Calculated properties

Task: estimate the DFT (PBEsol) result for Sn3Ge2Si (Imm2).
Answer: lowest Γ-point phonon frequency excluding acoustic modes (imaginary reported as negative) 53.50 1/cm, lattice thermal conductivity at 300 K, averaged over x, y and z 17.43 W m⁻¹ K⁻¹ and isotopically pure lattice thermal conductivity κ_pure at 300 K, averaged over x, y and z 18.89 W m⁻¹ K⁻¹

Task: estimate the HISS+SOC result for cubic NaCdIrH6 (#216) (P = 7.5 GPa).
Answer: lowest Γ-point phonon frequency excluding acoustic modes (imaginary reported as negative) 100.4 1/cm